Computed values

At the HSE level, TaTi<sub>2</sub>W<sub>2</sub>Mo (Amm2) shows a heat of formation of -0.03 eV atom⁻¹.